Calculated properties

CaPdGa4 (space group Pmma) by DFT-r2SCAN → states at the Fermi level per eV per atom of its element (Ca 3d) 0.23, states at the Fermi level per eV per atom of its element (Pd 4d) 0.25, states at the Fermi level per eV per atom of its element (Ga 4s) 0.14, states at the Fermi level per eV per atom of its element (Ga 4p) 0.22